cubic AlCr5S8 in F-43m, temperature: 300 K
functional: r2SCAN
phonon thermal conductivity: 16 W/mK
lattice thermal conductivity κl in the absence of isotopic disorder: 16 W/mK
lattice contribution to the thermal conductivity with 100 nm grains: 6.7 W/mK
phononic thermal diffusivity: 8.1 mm²/s
constant-volume heat capacity: 2.00 MJ/(m³ K)
heat-capacity-weighted mean anharmonic linewidth relative to frequency (%): 0.55

hexagonal LaSi2 in P6/mmm, spin-orbit: if heavy
functional: isotropic Eliashberg theory in r2SCAN
superconducting critical temperature Tc from the isotropic Eliashberg equations: 12.7 K
measured: LaSi2 (C_c): superconducting temperature 2.3 K

orthorhombic Tb2FeC4 in Ibam
functional: r2SCAN
electric field gradient (EFG) Vzz at iron nuclei: -7.64 ×10²¹ V/m²
iron electric field gradient (EFG) asymmetry parameter: 0.29

Cu2CdSiS4 in Pmn21
functional: HSE06
ρ_calc: 4.22 g/cm³
formation energy ΔEcp relative to the most competing phases: -31 meV/atom
measured: density 4.258 g/cm³ (wurtz-stannite, 300 K, X-ray)

orthorhombic Na2Ge2Se5 in Pna2_1
functional: r2SCAN+rVV10
calculated bandgap: 1.87 eV

Sr2Pt4InBi3 in P-4m2
functional: r2SCAN+rVV10
CIE L*: 77
a* coordinate in CIELAB color space: 1
CIELAB b*: 12
C*ab: 12

alpha-quartz SiO2 in P3_221, substitutional aluminum on the silicon site adjacent to interstitial fluorine
functional: HSE06
remark: Al_Si–F_i(0) can rearrange into a lower defect; Al_Si–F_i can rearrange into a lower defect; F_i can rearrange into a lower defect
E_bind for Al(Si)^{0} + F(i)^{0} -> (Al(Si)–F(i))^{0} (positive = bound): 1.54 eV

spinel ZnCr2O4
functional: r2SCAN
bulk modulus: 200 GPa
measured: bulk modulus 183.1 GPa (spinel)

Ge0.29As0.22Te0.49 glass
functional: r2SCAN+rVV10
remark: a learned potential made the glass; this method failed its lab check; its conductivities tend to be low
κAF at 100 K: 0.132 W/mK
κAF at 150 K: 0.138 W/mK
κAF at 200 K: 0.140 W/mK
κAF at 250 K: 0.141 W/mK
κAF at 400 K: 0.142 W/mK
κAF at 500 K: 0.143 W/mK

tetragonal CaY2Mg5 in I4/mmm
functional: r2SCAN
fractional change in magnetic moment per fractional change in volume: 0.89

orthorhombic Zr6Au5In in Immm
functional: r2SCAN
size of the spin moment per zirconium atom with spin-orbit interaction included: 0.35 Bohr magnetons

GaN, substitutional silicon on the nitrogen site, in the growth environment that most promotes this defect
functional: r2SCAN with HSE06 band edges
formation energy (EF = Eg/2): 6.15 eV